Calculations on the 155Gd Mössbauer spectrum of Gd3Cu4Sn4 (space group Immm) with r2SCAN yield a mean isomer shift against a source in SmPd3 of 0.56 mm/s.
Calculations on the 155Gd Mössbauer spectrum of Gd3Ni5Al19 (space group Cmcm) with r2SCAN yield a mean isomer shift against a source in SmPd3 of 0.51 mm/s.
Calculations on the 155Gd Mössbauer spectrum of Gd6CoCl10 (space group P-1) with r2SCAN+rVV10 yield a mean isomer shift against a source in SmPd3 of 0.52 mm/s.
With r2SCAN, we obtain for the 155Gd Mössbauer spectrum of Gd10Si8O3 (space group P6/mmm) a mean isomer shift against a source in SmPd3 of 0.51 mm/s.